Computed values

- Zr2Fe3Ru (space group P63/mmc): r²SCAN CIE L* 81, a* value 2, CIELAB b* (+ yellow, − blue) 2, CIE 1976 a,b chroma 3
- SrAgBi (space group P6_3/mmc, no. 194): r2SCAN+rVV10 CIE L* 80, a* value -7, CIELAB b* (+ yellow, − blue) 1, CIE 1976 a,b chroma 7
- Co2AuSi4 (space group R-3m, no. 166): r²SCAN CIE L* 73, a* value 9, CIELAB b* (+ yellow, − blue) 7, CIE 1976 a,b chroma 12
- LaYbSn (space group I4/mmm, no. 139): r²SCAN CIE L* 74, a* value 3, CIELAB b* (+ yellow, − blue) 2, CIE 1976 a,b chroma 4
- InGa2Sn2 (space group P4/mbm): r²SCAN CIE L* 95, a* value 0.00, CIELAB b* (+ yellow, − blue) 0.00, CIE 1976 a,b chroma 1
- La2YAg2Al7 (space group R-3m, no. 166): r²SCAN CIE L* 83, a* value 0.00, CIELAB b* (+ yellow, − blue) 0.00, CIE 1976 a,b chroma 1
- V3Al (space group P4/mmm): r²SCAN CIE L* 79, a* value 1, CIELAB b* (+ yellow, − blue) 1, CIE 1976 a,b chroma 1
- LaZn2Sb2 (space group P-3m1, no. 164): r2SCAN+rVV10 CIE L* 73, a* value -2, CIELAB b* (+ yellow, − blue) 1, CIE 1976 a,b chroma 2